- Mg3MnFe4Mo4O16 (Cm): r2SCAN+U μ₀M (noncollinearity allowed) 0.25 T, net magnetisation per magnetic atom with non-collinear spins allowed 0.77 μ_B